We ran r²SCAN with the coupling to phonons on α-MoSi2 [I4/mmm] and found that its electronic heat capacity coefficient calculated with r2SCAN, after any correction for spin-orbit interaction is 0.53 mJ/(mol K²). In the lab, MoSi2 (I4/mmm) shows a Sommerfeld coefficient of 0.57 mJ/(mol K²) (low-temperature specific heat).